First-principles data

Formula	Space group	Functional	Result
Sc3PdGe3	C2/m	DFT (r2SCAN)	unit-cell volume (Z = 4) 516.3 Å³
tetragonal Ag₂CuSnS₄	I4̄2m	r²SCAN+rVV10	unit-cell volume 347.8 Å³; number of atoms in the cell 16
rhombohedral Nb₂Ti₃Mn	R3̄m	hybrid DFT (HSE06)	unit-cell volume (hexagonal axes, Z = 3) 288.9 Å³
Co3Ni2PdCu4	P4/mmm	DFT (r2SCAN)	unit-cell volume 228.2 Å³; number of atoms in the cell 20; volume per atom 11.41 Å³
orthorhombic Na₂AgAuTe₂	Amm2	PET-OMat-S (machine-learned potential)	unit-cell volume 1324 Å³; number of atoms in the cell 48
trigonal AuI	P3₂21	DFT (r2SCAN)	unit-cell volume (Z = 3) 218.9 Å³; volume per atom 36.48 Å³
tetragonal FeN	I4/mmm	DFT-LDA	unit-cell volume (Z = 2) 31.32 Å³; volume per atom 7.831 Å³
triclinic Cu₃Si₄O₁₀(OH)₂·H₂O	P1	r²SCAN+U+rVV10	unit-cell volume 236.9 Å³; number of atoms in the cell 24
tetragonal Sr₂Ag₂MgO₂Se₂	I4/mmm	MACE-MPA-0+D3(BJ) (machine-learned potential)	unit-cell volume 321.3 Å³; number of formula units Z 2
trigonal Pt₃CuAl₂	P3m1	DFT-LDA	unit-cell volume (6 atoms) 84.35 Å³; volume per atom 14.06 Å³
MoKrI3	P63/mmc	HSE06+D3	unit-cell volume 367.4 Å³; number of atoms in the cell 10
tetragonal ErV₂Ga₄	I4/mmm	DFT (r2SCAN)	unit-cell volume (14 atoms) 223.3 Å³